| crystal | symmetry | method | remark | result |
|---|---|---|---|---|
| KNa2Cl3 | P-3m1 | PET-OMAD-S (machine-learned potential) | - | G_VRH 13.08 GPa; Hill-averaged Young's modulus 32.85 GPa; second-order elastic constant C11 36.84 GPa; second-order elastic constant C12 13.09 GPa; second-order elastic constant C13 15.68 GPa; second-order elastic constant C33 39.24 GPa |
| Ta2Cr3Ni | R-3m | PET-OMat-S (machine-learned potential) | - | G_VRH 79.20 GPa; Hill-averaged Young's modulus 211.8 GPa; second-order elastic constant C11 326.3 GPa; second-order elastic constant C12 183.9 GPa; second-order elastic constant C13 150.0 GPa; second-order elastic constant C33 334.3 GPa |
| Ba2SnPbRh2Ge4 | Amm2 | PET-OMat-S (machine-learned potential) | - | G_VRH 29.25 GPa; Hill-averaged Young's modulus 76.58 GPa; highest Γ-point phonon frequency of the simulation cell 205.2 cm-1; E_mix (ref. BaSnRhGe2 and BaPbRhGe2, both I4mm) -0.933 meV atom⁻¹; Hill-averaged Poisson ratio 0.309; polycrystalline longitudinal elastic wave velocity v_l 3.740 km s⁻¹ |
| Ba2Sr2Zn3F14 | P3 | SevenNet-0+D3(BJ) (machine-learned potential) | - | G_VRH 26.66 GPa; Hill-averaged Young's modulus 70.03 GPa; highest Γ-point phonon frequency of the simulation cell 453.7 cm-1; E_mix (ref. Sr4Zn3F14 and Ba4Zn3F14, both P-62m) 2.657 meV atom⁻¹; Hill-averaged Poisson ratio 0.313; polycrystalline longitudinal elastic wave velocity v_l 4.489 km s⁻¹ |
| ordered Mo0.5W2.5Ta | Pm | MACE-MPA-0 (machine-learned potential) | - | G_VRH 126.6 GPa; Hill-averaged Young's modulus 337.1 GPa; Hill-averaged Poisson ratio 0.331; polycrystalline longitudinal elastic wave velocity v_l 5.378 km s⁻¹; transverse wave speed c_T in a polycrystalline solid 2.703 km s⁻¹; Debye temperature derived from elastic moduli 354.6 K |
| AuAsO4 | C2/c | PET-OMAD-S (machine-learned potential) | doubtful: it relaxed to a cell whose proportions differ from the given one's by over 8% | G_VRH 12.37 GPa; Hill-averaged Young's modulus 32.04 GPa; Hill-averaged Poisson ratio 0.295; polycrystalline longitudinal elastic wave velocity v_l 2.704 km s⁻¹; transverse wave speed c_T in a polycrystalline solid 1.457 km s⁻¹; Debye temperature derived from elastic moduli 192.3 K |
| Nb5Pt | P-1 | SevenNet-0 (machine-learned potential) | - | G_VRH 12.50 GPa; Hill-averaged Young's modulus 36.68 GPa; Hill-averaged Poisson ratio 0.468; polycrystalline longitudinal elastic wave velocity v_l 4.481 km s⁻¹; transverse wave speed c_T in a polycrystalline solid 1.105 km s⁻¹; Debye temperature derived from elastic moduli 143.8 K |
| ordered Cs1.5KNa0.5As | C2/m | SevenNet-l3i5 (machine-learned potential) | - | G_VRH 5.02 GPa; Hill-averaged Young's modulus 13.60 GPa; highest Γ-point phonon frequency of the simulation cell 233.4 cm-1; Hill-averaged Poisson ratio 0.356; polycrystalline longitudinal elastic wave velocity v_l 2.819 km s⁻¹; transverse wave speed c_T in a polycrystalline solid 1.333 km s⁻¹ |
| Ni3InSnSe2 | R-3m | PET-OMat-S (machine-learned potential) | - | G_VRH 35.00 GPa; Hill-averaged Young's modulus 91.37 GPa; second-order elastic constant C11 117.4 GPa; second-order elastic constant C12 50.92 GPa; second-order elastic constant C13 60.31 GPa; second-order elastic constant C33 128.9 GPa |
| Sc2HfTaO | P4/mmm | CHGNet 0.3.0 (machine-learned potential) | - | G_VRH 26.73 GPa; Hill-averaged Young's modulus 72.41 GPa; second-order elastic constant C11 121.2 GPa; second-order elastic constant C12 64.93 GPa; second-order elastic constant C13 70.11 GPa; second-order elastic constant C33 98.08 GPa |
| TiMoGeSi3 | C2 | PET-OMat-S (machine-learned potential) | - | G_VRH 116.5 GPa; Hill-averaged Young's modulus 282.7 GPa; Hill-averaged Poisson ratio 0.213; polycrystalline longitudinal elastic wave velocity v_l 7.407 km s⁻¹; transverse wave speed c_T in a polycrystalline solid 4.472 km s⁻¹; Debye temperature derived from elastic moduli 606.7 K |
| ordered K3CuI0.5Br1.5 | C2 | PET-MAD-S 1.6 (machine-learned potential) | - | G_VRH 6.64 GPa; Hill-averaged Young's modulus 16.72 GPa; Hill-averaged Poisson ratio 0.260; polycrystalline longitudinal elastic wave velocity v_l 2.786 km s⁻¹; transverse wave speed c_T in a polycrystalline solid 1.587 km s⁻¹; Debye temperature derived from elastic moduli 155.9 K |
| ordered PbZn0.5Hg0.5Te2 | P2/m | PET-OMAD-S (machine-learned potential) | - | G_VRH 13.31 GPa; Hill-averaged Young's modulus 36.57 GPa; Hill-averaged Poisson ratio 0.374; polycrystalline longitudinal elastic wave velocity v_l 2.776 km s⁻¹; transverse wave speed c_T in a polycrystalline solid 1.246 km s⁻¹; Debye temperature derived from elastic moduli 136.4 K |
| ordered CaAuAs0.5P0.5 | C2/m | DFT-PBEsol | - | G_VRH 37.40 GPa; Hill-averaged Young's modulus 95.95 GPa; highest Γ-point phonon frequency of the simulation cell 308.5 cm-1; E_mix (ref. CaAuAs and CaAuP, both P63mc) 0.430 meV atom⁻¹; Hill-averaged Poisson ratio 0.283; polycrystalline longitudinal elastic wave velocity v_l 4.020 km s⁻¹ |
| KAlC2O6 | R-3 | DFT-PBEsol | - | G_VRH 37.79 GPa; Hill-averaged Young's modulus 95.00 GPa; second-order elastic constant C11 196.5 GPa; second-order elastic constant C12 36.63 GPa; second-order elastic constant C13 38.82 GPa |
| ordered Sc0.25Ga0.5Al0.25N | Pm | PET-MAD-S 1.6 (machine-learned potential) | - | G_VRH 85.00 GPa; Hill-averaged Young's modulus 220.0 GPa; highest Γ-point phonon frequency of the simulation cell 723.4 cm-1; Hill-averaged Poisson ratio 0.294; polycrystalline longitudinal elastic wave velocity v_l 7.888 km s⁻¹; transverse wave speed c_T in a polycrystalline solid 4.261 km s⁻¹ |